Computed values

Calculations on monoclinic Y6Si2SbSe3 (space group C2/m) with r2SCAN+rVV10 yield a L* (CIELAB colour) of 65, an a* value of 2, a CIELAB b* of 1 and a metric chroma C*_ab of 2.

Calculations on tetragonal Zr4AlSi (space group I422) with r2SCAN yield a L* (CIELAB colour) of 76, an a* value of 0.00, a CIELAB b* of -1 and a metric chroma C*_ab of 1.